r²SCAN+rVV10 with HSE06 band edges predicts that the tetragonal ZnP<sub>2</sub>(001)/ferroelectric orthorhombic HfO<sub>2</sub>(100) heterojunction has a valence offset (film less substrate) of 3.15 eV and a conduction offset (film less substrate) of -0.76 eV.

r²SCAN+U+rVV10 predicts that TiGaRb<sub>2</sub>Br<sub>6</sub> (No. 14) has a volume of 32.5 Å³/atom.

r²SCAN predicts that GaMg<sub>2</sub>AsN<sub>4</sub> (No. 31) has a lattice thermal conductivity along a at 300 K by the Boltzmann equation in r2SCAN of 66.68 W/(m K), a lattice thermal conductivity along b at 300 K by the Boltzmann equation in r2SCAN of 45.60 W/(m K), a lattice thermal conductivity along c at 300 K by the Boltzmann equation in r2SCAN of 65.06 W/(m K), a free path beyond which half of the heat is carried at 300 K by the Boltzmann equation in r2SCAN of 283.5 nm, a mean lattice thermal conductivity with one isotope of each element at 300 K by the Boltzmann equation in r2SCAN of 61.25 W/(m K) and a share of the heat-carrying phonons' scattering that is by four-phonon collisions at 300 K by the Boltzmann equation in r2SCAN of 2.1 %.

r²SCAN+rVV10 gives Cs<sub>5</sub>Br<sub>4</sub>Cl (No. 71) a highest phonon frequency of 135 cm-1, a highest longitudinal phonon frequency at gamma of 135 cm-1, a mean phonon frequency of 65 cm-1, a Debye temperature of the mean phonon frequency of 125 K, a widest phonon gap of 0 cm-1 and a zero point energy of 12.2 meV/atom.

r²SCAN with HSE06 band edges predicts that the Ni<sub>2</sub>Si/6H-SiC(0001) interface (remark: this method failed its lab check) has an electron barrier of 1.39 eV and a hole barrier of 1.52 eV. Experimentally, Ni2Si on SiC (4H) has a Schottky barrier for holes of 0.75 eV (Al-implanted p-type, 1e20 cm-3, annealed ohmic contact, thermionic field emission analysis, contact resistivity vs temperature). Experimentally, Ni2Si on SiC (6H) has a Schottky barrier for electrons of 1.3 eV (film, low-doped n-type).

r²SCAN gives YSiBO<sub>5</sub> (No. 144) an energy above hull of 18 meV/atom, a cohesive energy of 6.87 eV/atom and a density of 4.12 g/cm³.

r²SCAN with HSE06 band edges gives Gd at the Al position in kappa-aluminum(III) oxide (site 4a at 0.17 0.03 0) (remark: 4f levels left out) a transition level above valence band (+1/0) of 1.52 eV and a transition level below conduction band (+1/0) of 5.48 eV.

rev-vdW-DF2 predicts that Zr<sub>3</sub>Te<sub>4</sub> (No. 166) has a density of states within about 0.2 eV of the Fermi level of 0.993 states/eV per atom.

HSE predicts that GaAl<sub>3</sub>Se<sub>6</sub> (No. 8) (remark: doubtful) has a mean electron effective mass of 0.41 m_e.

HSE gives a pair made of B at the Be position and B at the Be position in α-beryllium monoxide (remark: the host may rearrange around B_Be–B_Be(-4); B_Be–B_Be(-4) may not be converged) a binding energy (positive if they attract) (B_Be(-3) + B_Be(-1) → B_Be–B_Be(-4)) of 2.58 eV.

r²SCAN gives Si substituting for Sb (site 2 of 7) in InAl6Sb7 (R3m) (3.57% Si) a lattice constant a of 4.386 Å, a lattice constant c of 75.56 Å, a mean distance from the doped site to its 4 nearest neighbours of 2.480 Å and a change in volume per atom of -0.896 %.

HSE06+BSE gives LuSi<sub>2</sub>TaO<sub>8</sub> (No. 119) (remark: doubtful) a binding energy of the lowest direct exciton of 0.898 eV, an energy of the lowest bright exciton of 4.451 eV and a refractive index at 589 nm with excitons of 2.062.